- vacancy-ordered double perovskite Rb2SnCl6 (space group Fm-3m): r2SCAN unit cell volume 1055 Å³, number of formula units Z 4
- NbV₃Pd₈ (space group C2/m): HSE06 unit cell volume 344.9 Å³, number of formula units Z 2
- VNi₃P₃ (space group P2₁/m): r2SCAN+rVV10 unit cell volume (Z = 8) 694.4 Å³, volume per atom 12.40 Å³
- ZnCd₂HgSe₄ (space group Cm): PET-MAD-S 1.6 (machine-learned potential) volume of the unit cell (16 atoms) 438.9 Å³, volume per atom 27.43 Å³